Q: What does r2SCAN give for LiAgRhCl6 (space group P-31c)?
A: The Ag 4d contribution to N(EF) in states per eV per Ag atom is 0.55, the Rh 4d contribution to N(EF) in states per eV per Rh atom is 1.37 and the Cl 3p contribution to N(EF) in states per eV per Cl atom is 0.35.